Calculated properties

According to r²SCAN, O4TiV2 [P-3m1] has a gain of a non-collinear order over the lowest collinear one of 0.0 meV per magnetic atom, a gain of a non-collinear order with the crystal held of 21.9 meV per magnetic atom, a gain of a non-coplanar order over the lowest flat or collinear one of 0.0 meV per magnetic atom, a gain of the lowest order found, collinear or not, over the try's own of 0.0 meV per magnetic atom, a net moment per magnetic atom with spins free to turn of 0.00 μB and a magnetisation with spins free to turn of 0.00 T.